- BaNiUS3 (space group Cmcm): DFT (r2SCAN) energy above hull 0.0 meV/atom, cohesive energy 5.28 eV/atom, density 6.44 g/cm³, formation energy with spin-orbit coupling -1.775 eV/atom
- Rb4H2S (space group I41/amd): r2SCAN+rVV10 energy above hull 34 meV/atom, cohesive energy 2.23 eV/atom, density 2.79 g/cm³
- Na2HgSiS4 (space group I-4): r2SCAN+rVV10 energy above hull 35 meV/atom, cohesive energy 3.44 eV/atom, density 3.52 g/cm³, formation energy with spin-orbit coupling -0.922 eV/atom
- C16H12F5NO2 (space group P21): r2SCAN+rVV10 energy above hull 332 meV/atom, cohesive energy 5.03 eV/atom, density 1.65 g/cm³
- LiIn3F6 (space group Fm-3m): DFT (r2SCAN) energy above hull 74 meV/atom, cohesive energy 3.85 eV/atom, density 5.26 g/cm³
- Sc3SnS6 (space group R-3): DFT (r2SCAN) energy above hull 108 meV/atom, cohesive energy 4.97 eV/atom, density 3.31 g/cm³, formation energy with spin-orbit coupling -1.661 eV/atom
- C28H18N4O8Zn2 (space group P-1): r2SCAN+rVV10 energy above hull 201 meV/atom, cohesive energy 5.35 eV/atom, density 1.84 g/cm³
- RbSc3F10 (space group Pmma): DFT (r2SCAN) energy above hull 2 meV/atom, cohesive energy 5.66 eV/atom, density 3.43 g/cm³
- K3TlCo2F9 (space group P-3m1): r2SCAN+U energy above hull 81 meV/atom, density 4.36 g/cm³, formation energy with spin-orbit coupling -2.525 eV/atom
- LaAlO3 (space group P-1): DFT (r2SCAN) energy above hull 122 meV/atom, cohesive energy 6.70 eV/atom, density 5.13 g/cm³; vs experimental value: LaAlO3 (rhombohedral perovskite, R-3c): density = 6.51 g/cm³
- Ag2Hg7P8Br6 (space group C2/m): DFT (r2SCAN) energy above hull 0.0 meV/atom, cohesive energy 2.24 eV/atom, density 6.82 g/cm³, formation energy with spin-orbit coupling -0.331 eV/atom
- KFe2As2 (space group I4/mmm): DFT (r2SCAN) energy above hull 0.0 meV/atom, cohesive energy 3.58 eV/atom, density 4.62 g/cm³
- Li2TlSb (space group Fm-3m): DFT (r2SCAN) energy above hull 39 meV/atom, cohesive energy 2.42 eV/atom, density 6.45 g/cm³, formation energy with spin-orbit coupling -0.466 eV/atom
- C13H13ClN2O3 (space group P21): r2SCAN+rVV10 energy above hull 201 meV/atom, cohesive energy 4.97 eV/atom, density 1.51 g/cm³
- orthorhombic YMnO3 (space group Pnma): r2SCAN+U energy above hull 7 meV/atom, density 5.60 g/cm³; vs experimental value: YMnO3 (hexagonal, P63cm): density = 5.14 g/cm³ (single crystal)
- K3Na3CdCl8 (space group R-3m): r2SCAN+rVV10 energy above hull 26 meV/atom, cohesive energy 3.25 eV/atom, density 2.40 g/cm³
- C5H5AlBr3N (space group P21/c): r2SCAN+rVV10 energy above hull 148 meV/atom, cohesive energy 4.62 eV/atom, density 2.40 g/cm³
- Li4HfVO6 (space group C2): r2SCAN+U energy above hull 46 meV/atom, density 5.25 g/cm³, formation energy with spin-orbit coupling -2.740 eV/atom
- RbBrO3 (space group R3m): DFT (r2SCAN) energy above hull 134 meV/atom, cohesive energy 2.80 eV/atom, density 3.94 g/cm³
- PrEr3S6 (space group P21/m): DFT (r2SCAN) (remark: 4f levels left out) energy above hull 0.0 meV/atom, density 5.95 g/cm³
- CsLiSnBr6 (space group P312): r2SCAN+rVV10 energy above hull 74 meV/atom, cohesive energy 2.90 eV/atom, density 3.70 g/cm³, formation energy with spin-orbit coupling -1.256 eV/atom
- RhPTe (space group Pca21): DFT (r2SCAN) energy above hull 23 meV/atom, cohesive energy 4.29 eV/atom, density 7.74 g/cm³, formation energy with spin-orbit coupling -0.580 eV/atom
- Ba6Ag2N (space group P21/c): DFT (r2SCAN) energy above hull 14 meV/atom, cohesive energy 2.83 eV/atom, density 4.76 g/cm³
- Cs4Sb2S5 (space group Cm): r2SCAN+rVV10 energy above hull 23 meV/atom, cohesive energy 3.25 eV/atom, density 3.68 g/cm³, formation energy with spin-orbit coupling -1.060 eV/atom